Calculated properties

Calculations on Mn4Ni3Cu3Be2 in No. 187 with DFT-r2SCAN yield a net magnetic moment μ of 0.00 Bohr magnetons per atom.